Calculations on Ba2OTe (space group P4/nmm) with MACE-MPA-0 (machine-learned potential) yield a unit cell volume (Z = 2) of 265.8 Å³ and a volume per atom of 33.22 Å³. Calculations on Mg12NdFe12Ag4 (space group R3m, #160) with DFT-PBE yield a unit cell volume (hexagonal axes) of 1449 Å³ and a number of atoms in the cell of 87. With DFT-PBEsol, we obtain for Os2ReO6 (space group P42/mnm, #136) a unit cell volume of 192.1 Å³ and a number of atoms in the cell of 18. With DFT-PBEsol, we obtain for La2CoVO6 (space group P4/mmm, #123) a unit cell volume of 111.6 Å³ and a number of atoms in the cell of 10. Calculations on Mg2Zn5Se2Te5 (space group R3m, #160) with DFT (r2SCAN) yield a unit cell volume (hexagonal axes, 42 atoms) of 1178 Å³. Calculations on W4Mo2C3Si3 (space group P3m1, #156) with r²SCAN+SOC yield a unit cell volume of 149.4 Å³ and a number of formula units Z of 1. Calculations on beryllium nitride (Be3N2) (space group P63/mmc, #194) with DFT (r2SCAN) yield a unit cell volume of 68.02 Å³ and a number of formula units Z of 2. Calculations on CsLiCu2Br4 (space group I222, #23) with DFT-PBEsol yield a unit cell volume (16 atoms) of 494.2 Å³ and a volume per atom of 30.89 Å³. Calculations on ScPt2Si (space group Cmcm, #63) with DFT (r2SCAN) yield a unit cell volume (Z = 4) of 253.9 Å³. With DFT-PBE, we obtain for LaYAl2O6 (space group R32) a unit cell volume (hexagonal axes, Z = 3) of 325.0 Å³. Calculations on Ba2AuP (space group Fm-3m, #225) with PET-OMAD-S (machine-learned potential) yield a unit cell volume of 466.4 Å³ and a number of formula units Z of 4. With Tersoff (force field), we obtain for 8H-silicon carbide (space group P63mc, #186) a unit cell volume (16 atoms) of 156.8 Å³ and a volume per atom of 9.798 Å³.